DFT results

Within r2SCAN+rVV10, Na2BiNpSe4 [#10] is found to have a number of 4p electrons per selenium atom in filled states of 4.8 and a mean energy of the filled selenium 4p states measured from the valence band edge of -2.87 eV. Within r²SCAN, CuPt-ordered InGaP2 [R3m] is found to have a fixed-lattice dE_CBM/dT at 300 K of -0.15 meV/K, a CBM ZPR (fixed lattice) of -23 meV and a conduction band edge shift at 300 K (fixed lattice) of -55 meV. Within r2SCAN on a learned potential's paths, Ag vacancy (V_Ag) diffusion in Ag3SbS4 [#121] (ion charge: 1, path: the easiest) is found to have a migration energy of 0.40 eV. Ag_Au in AgAuO2 [#14] was studied in r2SCAN with HSE06 band edges (remark: further charges may be stable), where its zero-phonon line energy E_ZPL for capture of a hole by the defect with charge -1 equals 1.44 eV, its Franck–Condon relaxation energy on hole trapping by the -1 charge state equals 0.16 eV, its average phonon energy ⟨ħω⟩ for hole trapping at a defect of charge -1 equals 48 meV, its lower-bound estimate of the Huang–Rhys parameter S for hole trapping in charge state -1 equals 3.2, its classical barrier ΔE_b for non-radiative hole capture in the -1 charge state equals 2.66 eV and its PL band maximum ħω_max for radiative capture of a VBM hole in charge state -1 equals 1.29 eV.